Compound, Symmetry, Case, Theory, Remark, Result
"non-crystalline O-In-Ga-Zn (14.3 at.% In, 14.3 at.% Ga and 14.3 at.% Zn, balance O)", -, "point defect In_Ga, mean over sites, Fermi level at the valence band's top, against tetragonal In and α-Ga", DFT-r2SCAN, the same calculation in HSE06 failed its lab check; a learned potential made the glass; only 1 of 6 sites gave a value, formation energy in charge state -2 6.76 eV
NiRu5, "Cmmm, orthorhombic", -, DFT-PBEsol, without LO-TO splitting, ω_max(Γ) 251 1/cm
Ga9Rh2Ca3, "Immm, orthorhombic", -, DFT-r2SCAN, -, N_3d(EF) of Ca in states/(eV·Ca atom) 0.34; N_4d(EF) of Rh in states/(eV·Rh atom) 0.75; N_4s(EF) of Ga in states/(eV·Ga atom) 0.029; N_4p(EF) of Ga in states/(eV·Ga atom) 0.36
ordered In0.25Al0.75P0.5Sb0.5, "P-4m2, tetragonal", at the lattice parameters of InGa3P2Sb2, DFT-HSE06, -, lowest optical phonon frequency at Γ (imaginary shown as negative) 61.22 1/cm